Simulation summary

When KLi2SbS4 (I-42m) is calculated with r2SCAN+D3(BJ), the unit cell volume (Z = 2) is 372.1 Å³.
When Li$_{2}$NaRbO$_{2}$ (No. 31) is calculated with DFT (PBEsol), the unit cell volume is 188.4 Å³ and the number of formula units Z is 2.
We ran r2SCAN meta-GGA on cubic neodymia and found that its unit cell volume (Z = 16) is 1381 Å³.
We ran r2SCAN+D3(BJ)-ATM+SOC on Te$_{5}$S (No. 1) and found that its unit cell volume is 200.5 Å³, its number of formula units Z is 1 and its volume per atom is 33.41 Å³.
We ran DFT (PBEsol) on MnCrTa$_{2}$ (No. 123) and found that its unit cell volume is 56.48 Å³, its number of atoms in the cell is 4 and its volume per atom is 14.12 Å³.
When PtPb4 (P4/nbm) is calculated with EAM (force field) (remark: doubtful: it relaxed to a cell whose proportions differ from the given one's by over 8%), the unit cell volume (10 atoms) is 291.5 Å³ and the volume per atom is 29.15 Å³.
We ran r2SCAN meta-GGA on SnGaBa$_{2}$As (No. 11) and found that its unit cell volume is 361.0 Å³ and its number of formula units Z is 2.
When SnHf$_{2}$Sc (No. 123) is calculated with r2SCAN meta-GGA, the unit cell volume is 86.76 Å³ and the number of atoms in the cell is 4.
When zinc blende ZnTe is calculated with bond-order (force field), the unit cell volume is 219.1 Å³, the number of formula units Z is 4 and the volume per atom is 27.39 Å³.
We ran HISS on EuMgAl3 (I-4m2) and found that its unit cell volume (10 atoms) is 228.9 Å³ and its volume per atom is 22.89 Å³.
We ran r2SCAN meta-GGA on MoZrB$_{2}$ (No. 38) and found that its unit cell volume is 93.76 Å³, its number of atoms in the cell is 8 and its volume per atom is 11.72 Å³.
When ordered MgZn$_{0.75}$Cd$_{0.25}$LaIn (No. 215) is calculated with DFT (PBEsol), the unit cell volume is 384.9 Å³ and the number of atoms in the cell is 16.
When Pb$_{2}$CdMgAs$_{4}$ (No. 82) is calculated with SevenNet-l3i5 (machine-learned potential), the unit cell volume is 488.1 Å³, the number of formula units Z is 2 and the volume per atom is 30.51 Å³.
When Nb$_{31}$YN$_{32}$ (No. 221) is calculated with r2SCAN meta-GGA, the unit cell volume (64 atoms) is 692.5 Å³.
When SnGe (No. 25) is calculated with GFN1-xTB (tight binding), the unit cell volume is 226.7 Å³ and the number of formula units Z is 4.
When WNb$_{4}$C$_{2}$N$_{3}$ (No. 187) is calculated with HSE06 hybrid DFT, the unit cell volume is 107.0 Å³ and the number of formula units Z is 1.
We ran r2SCAN+U on IrPdFeO$_{6}$ (No. 163) and found that its unit cell volume is 187.9 Å³ and its number of formula units Z is 2.
We ran rVV10 on Mg$_{5}$C (No. 166) and found that its unit cell volume (hexagonal axes, 18 atoms) is 361.1 Å³.
We ran DFT (PBEsol) on TlGaY (No. 189) and found that its unit cell volume (9 atoms) is 205.7 Å³ and its volume per atom is 22.86 Å³.
When ThCr2Si2-type Pd$_{2}$BaAs$_{2}$ (No. 139) is calculated with PBE+D3, the unit cell volume (Z = 2) is 206.6 Å³.
When Ni$_{2}$Co$_{3}$Fe$_{5}$ (No. 65) is calculated with r2SCAN meta-GGA, the unit cell volume is 229.1 Å³ and the number of formula units Z is 2.
We ran r2SCAN meta-GGA on Sr10Mg5WMo4O30 (P-1) and found that its unit cell volume (50 atoms) is 615.5 Å³.
When PbHfS3 (Pnma) is calculated with HSE06+D3, the unit cell volume (20 atoms) is 447.6 Å³.
We ran N12 on PbHgSn$_{4}$S$_{2}$Te$_{4}$ (No. 8) and found that its unit cell volume is 745.0 Å³, its number of atoms in the cell is 24 and its volume per atom is 31.04 Å³.
We ran r2SCAN meta-GGA on Pt$_{4}$Rh$_{3}$Cr$_{2}$ (No. 12) and found that its unit cell volume (18 atoms) is 258.1 Å³ and its volume per atom is 14.34 Å³.
We ran r2SCANh on B2 IrLu and found that its unit cell volume is 37.10 Å³ and its number of atoms in the cell is 2.
We ran r2SCAN meta-GGA on LaCu6Al6 (Immm) and found that its unit cell volume is 385.3 Å³ and its number of formula units Z is 2.
When ThCu$_{2}$Ba$_{2}$S$_{5}$ (No. 12) is calculated with r2SCAN meta-GGA, the unit cell volume (Z = 2) is 480.2 Å³.
When GeSiCSn (No. 156) is calculated with DFT (PBE), the unit cell volume is 75.88 Å³ and the number of formula units Z is 1.
We ran DFT (PBEsol) on Cd$_{2}$SSe (No. 166) and found that its unit cell volume (hexagonal axes) is 252.5 Å³, its number of formula units Z is 3 and its volume per atom is 21.04 Å³.
When elemental tin (No. 96) is calculated with DFT (PBEsol), the unit cell volume is 354.5 Å³, the number of atoms in the cell is 12 and the volume per atom is 29.54 Å³.
We ran r2SCAN meta-GGA on Cd5STe4 (R3m) and found that its unit cell volume (hexagonal axes) is 994.7 Å³ and its number of formula units Z is 3.